formula & symmetry & case & theory & surface ionization potential (IP) [eV] \\
\hline
(100) BPH4 surface & Pmmn & - & r²SCAN+rVV10 & 6.40 \\
(110) In2Te surface & C2/m & 8.2 Å film & mBEEF & 4.67 \\
(010) PN2H surface & P212121 & top layer H, then N and N, from the bulk band edges & HSE & 8.25 \\
MgFeCrO4 & Imma & (110) surface, ending in half a plane of Mg over 2 O, from the bulk band edges & HSE & 5.95 \\
(110) ZnNi2O4 surface & I41/a & - & r²SCAN & 5.35 \\
(11-20) K3Zn7TlSn6Sb10 surface & R3c & - & r²SCAN & 3.98 \\
Sr7GeN6 & Pbcn & (100) surface, ending in Sr over Sr and N, from the bulk band edges & r²SCAN & 1.99 \\
(11-20) CsNiCl3 surface & P63/mmc & top layer half a layer of CsNiCl, then Cl, from the bulk band edges & HSE & 6.68 \\
MnSc2TeO8 & Cmmm & (021) surface, ending in half a plane of O over half a plane of TeO2, half a plane of O and Sc, from the bulk band edges & r²SCAN+U & 6.88 \\
(10-2) C14H20CoCuN4O12 surface & P-1 & top layer half a layer of H2O2, then H, from the bulk band edges & r²SCAN+rVV10 & 5.10 \\
CsBiSTe & R3m & (11-20) surface, 6.5 Å film & HSE & 5.09 \\
ScPO4·2H2O & P21/c & (001) surface & r²SCAN+rVV10 & 7.30 \\
(100) spinel Y2MgSe4 surface & - & top layer half a layer of Mg, then Y2Se4, from the bulk band edges & HSE & 5.92 \\
(010) MgCu2SiSe3Te surface & Cm & 12.2 Å film & r²SCAN+SOC & 5.54 \\
YO(OH) & P21/m & (001) surface, ending in O over H, from the bulk band edges & r²SCAN & 4.87 \\
(001) Y2ZnO4 surface & C2/m & top layer O, then Y, from the bulk band edges & HSE & 6.99 \\